Simulation summary

With r2SCAN, we obtain for NiPtSc₂ (P4/mmm, #123) a 3d-projected local density of states at the Fermi level per eV per scandium atom of 0.52, a 3d-projected local density of states at the Fermi level per eV per nickel atom of 0.49 and a 5d-projected local density of states at the Fermi level per eV per platinum atom of 0.22.